First-principles data

At the MACE-MPA-0 (machine-learned potential) level, Ta2V3CN4 [P3m1] shows a lowest optical phonon at the zone centre (negative if imaginary) of 67.51 cm⁻¹.
According to DFT (r2SCAN), Na2LiRhH6 (sodium lithium rhodium hydride) [P-3m1] has an electron mass (in the ab plane) of 0.61 m_e and an electron mass (along c) of 0.52 m_e.
At the DFT (r2SCAN) level, Ni20Ga3B6 (nickel gallium boride) [Fm-3m] shows a volume of 9.7 Å³ per atom.
At the MN15-L level, A15 Cr3Pt (pressure: 10 GPa) shows a density of states within about 0.2 eV of the Fermi level of 1.274 states/eV per atom.
According to r2SCAN shifted to the HSE06 gap, Rb6CuF12 (rubidium copper fluoride) [R-3] has an onset of direct absorption at 10 per μm of 4.97 eV and a direct absorption at 589 nm of 0.00 per μm.
At the DFT (r2SCAN) level, the Zn_Ag defect in SrAgVO4 (strontium silver vanadium oxide) [P21/m] (on 1 of 4 sublattice sites) (remark: doubtful: it relaxed to a cell whose proportions differ from the given one's by over 8%) shows a net spin moment of the cell of 1 μB and a largest spin moment on one atom of 0.627 μB.
At the r2SCAN+rVV10 with HSE06 band edges level, the Ta_Ti defect in Ba4TiSb4 (barium titanium antimonide) [P42/nmc] (at the defect's most favorable μ limit) (remark: further charges may be stable) shows a formation energy with Fermi level in mid gap of 0.81 eV.
According to DFT (r2SCAN), the (111) surface of pyrite-type OsS2 [Pa-3] (ending in 3 S over S) has a work function of 5.71 eV.
At the hybrid DFT (HSE06) level, the H_i defect in I2K2ORb2 [I4/mmm] shows a transition level above valence band (+1/0) of 2.30 eV and a transition level below conduction band (+1/0) of 0.14 eV.
According to r2SCAN+rVV10, FrLiPo [P4/nmm] (at 300 K) has a median speed (heat carriers along the best direction) of 0.90 km/s and a median lifetime (heat carriers along the best direction) of 12 ps.
According to r2SCAN+rVV10, FePt(101) on top of GaF3(01-12) has a shortest distance across of 2.04 Å and an interface dipole of -2.95 eV.
At the DFT (r2SCAN) level, TiTa2GeCN [P63mc] shows a shear modulus of 115 GPa and a Young's modulus of 296 GPa.
According to DFT (r2SCAN), TiIr4Zn2Sn intermetallic [P4/mmm] has a shear modulus of 70.2 GPa, a Young's modulus of 191 GPa, a Poisson ratio of 0.36, a density of 15.1 g/cm³, a hydrostatic bulk modulus of 232 GPa and a universal anisotropy index of 4.7.
According to HSE06 with spin–orbit coupling, hole carriers in GeS2Sr2Te2 [P21/m] has a Seebeck coefficient at 300 K (doping 1e+18 per cm³) of 398 μV/K, a Seebeck coefficient at 300 K (doping 1e+19 per cm³) of 210 μV/K and a Seebeck coefficient at 300 K (doping 1e+20 per cm³) of 72 μV/K.
According to DFT (r2SCAN), O12Rb2RhTe3 [R-3m] has a distance to the next valence band of its spin of 0.24 eV.
According to DFT (r2SCAN), the (211) surface of Rb3MnBr5 [I4/mcm] (remark: perhaps lowered by a distortion) has a surface energy of 0.17 J/m².
According to DFT (r2SCAN), CaYAg2Ga4 intermetallic [Amm2] has an elastic constant (C44) of 31.6 GPa, an elastic constant (C55) of 52.7 GPa and an elastic constant (C66) of 60.3 GPa.
According to r2SCAN+D3(BJ), SSe2TeZr2 [Pm] (+1.6% [001] uniaxial strain) has a longest distance from Se to its first shell of neighbours of 2.711 Å and a mean transverse strain of -0.313 %.
At the hybrid DFT (HSE06) level, the As_Al defect in a-Al0.4O0.6 (remark: this method failed its lab check; a learned potential made the glass) shows a standard deviation over sites of the transition level above valence band (+2/+1) of 0.59 eV, a standard deviation over sites of the transition level above valence band (+1/0) of 0.53 eV, a standard deviation over sites of the transition level above valence band (0/-1) of 0.64 eV and a standard deviation over sites of the transition level above valence band (+2/0) of 0.54 eV.
According to DFT (r2SCAN), Ta3W2Pd [P4/mmm] has a field gradient Vzz (W) of 6.16 ×10²¹ V/m², a field gradient's asymmetry (W) of 0.00, a field gradient Vzz (Pd) of -6.04 ×10²¹ V/m², a field gradient's asymmetry (Pd) of 0.00, a quadrupole coupling size (Pd) of 96.5 MHz and a highest NQR line (Pd) of 28.9 MHz.
According to hybrid DFT (HSE06), Ba2CdO3 (barium cadmium oxide) [Immm] has a calculated smallest direct gap of 3.228 eV.
According to r2SCAN+rVV10, AsBr3O4Pb3 [R3m] has an electron density of states mass of 4.0 m_e, an effective density of conduction states at 300 K of 2e+20 per cm³, a distance to the next conduction band of 0.00 eV, a hole mass of 3.3 m_e, a hole density of states mass of 7.3 m_e and an effective density of valence states at 300 K of 5e+20 per cm³.
According to DFT (r2SCAN), Mg2HgN2 [I4/mmm] has a volume of 12.9 Å³ per atom.
At the r2SCAN+rVV10 level, the Ca(111)/B-terminated ZrB2(0001) (aluminium diboride type) interface shows a work of separation of 3.83 J/m², a work of adhesion (at most twice the metal's surface energy) of 1.12 J/m², a contact angle of 0 degrees and a spacing of 2.02 Å.